{"compound": "C2 Cr4 Ge1 P1", "space_group": "P-6m2", "method": "r2SCAN meta-GGA", "D(E) averaged from about 0.4 eV below to about 0.4 eV above EF [states/eV per atom]": 0.657, "electron spin polarization in an energy window around EF [%]": 43.24, "maximum local spin moment [μ_B]": 2.028}